Simulation summary

| Crystal | Space group | Theory | ΔE(VB1–VB2) [eV] |
|---|---|---|---|
| ordered CsSrSb₀.₅P₀.₅ | P4mm, No. 99 | r2SCAN+rVV10 | 0.00 |
| Cs1 S2 V1 | C2/c, No. 15 | r2SCAN+rVV10 | 0.00 |
| C₆H₅O₂N | P1̄, No. 2 | r2SCAN+rVV10 | 0.05 |
| As1 O1 Se2 Y1 | P4/nmm, No. 129 | r2SCAN+rVV10 | 0.00 |
| HgB4O7 | Pmn21 | DFT (r2SCAN) | 0.00 |
| As2 Lu1 Na1 O7 | C2, No. 5 | DFT (r2SCAN) | 0.02 |
| Cl3 F2 K2 Sb1 | P2₁2₁2₁, No. 19 | DFT (r2SCAN) | 0.00 |
| N2 Pa1 Se1 Y1 | I4mm, No. 107 | DFT (r2SCAN) | 0.00 |
| tetragonal CsHF₂ | - | DFT (r2SCAN) | 0.02 |
| Al2O3 | P21/c | DFT (r2SCAN) | 0.00 |
| C₁₂H₁₈N₄ | P2₁/c, No. 14 | r2SCAN+rVV10 | 0.00 |
| ScSeS | C2/m | DFT (r2SCAN) | 0.78 |
| Na3 O6 Sb1 Zn2 | C2/m, No. 12 | DFT (r2SCAN) | 0.00 |
| LiPaAsN | P4/nmm | DFT (r2SCAN) | 0.00 |
| Ag2 Cl5 Sc1 | Cmcm, No. 63 | r2SCAN+rVV10 | 0.03 |
| C₁₂H₁₉NNiSi | P1̄, No. 2 | r2SCAN+rVV10 | 0.04 |
| Sr2NdBiO6 | P21/c | DFT (r2SCAN) | 0.00 |
| O10 P2 Sn5 | P1̄, No. 2 | DFT (r2SCAN) | 0.04 |
| Br6 Cl2 Ga2 Ge1 | P3̄, No. 147 | r2SCAN+rVV10 | 0.52 |
| O8 W2 Zr1 | P3̄m1, No. 164 | r2SCAN+rVV10 | 0.00 |
| SrAl2TiO6 | C2/c | DFT (r2SCAN) | 0.00 |
| Li1 Mo1 O6 V1 | Cm, No. 8 | DFT (r2SCAN) | 0.25 |
| O7 P2 Pd2 | C2/c, No. 15 | DFT (r2SCAN) | 0.00 |
| ordered Na₀.₅Li₀.₅CuO₂ | Cm, No. 8 | DFT (r2SCAN) | 0.59 |